| Compound | Symmetry | Case | Theory | Remark | E_form (EF at midgap) [eV] |
|---|---|---|---|---|---|
| yttrium tungsten boride (YWB4) | #55 | Y vacancy, growth conditions giving the lowest defect formation energy | r2SCAN with HSE06 band edges | further charges may be stable | 4.09 |
| magnesium zinc selenide (MgZnSe2) | #31 | antisite Mg on the Zn sublattice, growth conditions giving the lowest defect formation energy | r2SCAN+rVV10 with HSE06 band edges | - | 0.04 |
| rock-salt CaS | Fm-3m | interstitial Li, in the growth that favours it most | r2SCAN with HSE06 band edges | - | -0.21 |
| Cu2O3 | Fdd2 | interstitial Cu, in equilibrium with the phases into which the crystal would decompose | r2SCAN with HSE06 band edges | further charges may be stable | 0.21 |